DFT results

compound; space group; functional; unit-cell volume (20 atoms) [Å³]; volume per atom [Å³]
Hg2Al5In3Sb8Te2; Pm; N12; 631.5; 31.58